Simulation summary

Crystal & Space group & Theory & Remark & Result \\
\hline
lead selenide (PbSe) & P63/mmc, #194 & rVV10 & - & unit-cell volume 147.5 Å³; number of formula units Z 2 \\
W2O3 & P63/mmc & vdW-DF-cx & - & cell volume (Z = 2) 113.6 Å³ \\
CeRuPO & P4/nmm, #129 & r²SCAN+rVV10 & - & cell volume (Z = 2) 127.6 Å³ \\
Pb2CdS3 & Cmcm & HSE06 & - & unit-cell volume 593.6 Å³; number of formula units Z 4 \\
Ti4VC2N3 & C2/m, #12 & r2SCAN & - & unit cell volume (20 atoms) 192.2 Å³ \\
copper molybdenum oxide (Cu3Mo2O9) & P-1, #2 & r2SCAN & - & cell volume 376.3 Å³; number of formula units Z 2 \\
MgSnBi2 intermetallic & R3m, #160 & PBE & - & volume of the unit cell (hexagonal axes) 460.7 Å³; number of formula units Z 3 \\
Fe2PtMn intermetallic & I4/mmm, #139 & PBE & not the ground state & unit cell volume 108.4 Å³; number of formula units Z 2 \\
MoIr3Mn2 & C2/m & MACE-MPA-0 (machine-learned potential) & not the ground state & cell volume 168.1 Å³; number of atoms in the cell 12 \\
Ga6PAs3Sb2 & P3m1 & MACE-MPA-0 (machine-learned potential) & - & unit-cell volume (12 atoms) 243.9 Å³; volume per atom 20.33 Å³ \\
K2Tl3InBr6 & C2 & r²SCAN+SOC & - & cell volume (Z = 2) 878.9 Å³; volume per atom 36.62 Å³ \\
TiTaNiAl5 & P2 & PBEsol & - & unit cell volume 119.6 Å³; number of atoms in the cell 8; volume per atom 14.95 Å³ \\
Zr2ScPt3Zn3 intermetallic & Amm2, #38 & PBEsol & - & unit cell volume 304.9 Å³; number of atoms in the cell 18 \\
PdAu2In intermetallic & F-43m, #216 & optB86b-vdW & - & volume of the conventional unit cell 281.0 Å³; number of atoms in the cell 16 \\
InAl2AsSb2 & P3m1 & HSE06 & - & volume of the unit cell 173.7 Å³; number of formula units Z 1 \\
KBrF4 & I4/mcm, #140 & HSE06+D3 & - & cell volume V (24 atoms) 418.6 Å³; volume per atom 17.44 Å³ \\
CaCoPoO5 & C2/c, #15 & r²SCAN+U & - & unit-cell volume (32 atoms) 449.0 Å³; volume per atom 14.03 Å³ \\
lead fluoride (PbF3) & Fm-3m, #225 & HSE06 & - & unit-cell volume (Z = 8) 733.0 Å³ \\
radium sulfide (RaS2) & C2/c, #15 & PBEsol & - & unit cell volume (Z = 4) 365.8 Å³; volume per atom 30.48 Å³ \\
Sc2Pt4GaSn intermetallic & Amm2, #38 & r2SCAN & - & unit-cell volume (Z = 2) 281.6 Å³; volume per atom 17.60 Å³ \\
NaCdPO4 & Pnma, #62 & r2SCAN & - & unit cell volume 356.4 Å³; number of formula units Z 4 \\
InPO4 & Cmmm, #65 & r2SCAN & - & volume of the unit cell 119.5 Å³; number of atoms in the cell 12 \\
CaAu3BiF2 & Pm & r2SCAN & - & unit-cell volume (70 atoms) 1328 Å³ \\
BaLa4NiS4 & Cmcm & r2SCAN & - & unit cell volume (Z = 4) 1065 Å³ \\
cristobalite-type GeO2 & P41212, #92 & r2SCAN & - & volume of the conventional unit cell (12 atoms) 178.7 Å³ \\
PuAl3 & Pm-3m & r2SCAN & - & unit-cell volume 77.16 Å³; number of atoms in the cell 4 \\
MnP-type IrSi & Pnma & r²SCAN-L & - & unit cell volume 115.2 Å³; number of atoms in the cell 8 \\
LaRuRh intermetallic & Imma, #74 & r2SCAN & - & cell volume V 226.5 Å³; number of atoms in the cell 12; volume per atom 18.87 Å³ \\
sodium gold oxide (Na3AuO) & Pm-3m, #221 & r2SCAN & - & volume of the conventional unit cell (5 atoms) 93.22 Å³ \\
RuRh2Pd intermetallic & R-3m, #166 & PET-OMat-S (machine-learned potential) & - & unit-cell volume (hexagonal axes) 171.4 Å³; number of atoms in the cell 12 \\
zirconium tantalum carbide (ZrTaC2) & R-3m, #166 & r2SCAN & - & unit cell volume (hexagonal axes, Z = 3) 143.8 Å³ \\
As2O2S & Pmn21, #31 & r²SCAN+rVV10 & - & unit cell volume 186.4 Å³; number of atoms in the cell 10 \\